Computed values

SevenNet-0 (machine-learned potential) run on Zn-Ag compound ZnAg3 in Pmmm finished: cell volume V = 69.10 Å³, number of formula units Z = 1
MACE-MPA-0 (machine-learned potential) run on tin rhenium sulfide SnReS4 in Imma finished: cell volume V (Z = 4) = 523.7 Å³
DFT (r2SCAN) run on La2Sc4In3Ga3 in I4/mmm finished: cell volume V (24 atoms) = 555.9 Å³
r2SCAN+rVV10 run on lanthanum vanadium germanide LaVGe3 in P63/mmc finished: cell volume V (10 atoms) = 194.8 Å³
OFR2 run on Ag-Cu-Al compound AgCuAl2 in R3m finished: cell volume V (hexagonal axes, 12 atoms) = 176.7 Å³, volume per atom = 14.72 Å³
DFT (PBE) run on nickel platinum fluoride NiPtF6 in R-3 finished: cell volume V (hexagonal axes) = 305.8 Å³, number of formula units Z = 3, volume per atom = 12.74 Å³
DFT (r2SCAN) run on Mg5Se4Te in I4/mmm finished: cell volume V (20 atoms) = 433.1 Å³
DFT (r2SCAN) run on NaYF4 in P4/mmm finished: cell volume V = 78.24 Å³, number of atoms in the cell = 6, volume per atom = 13.04 Å³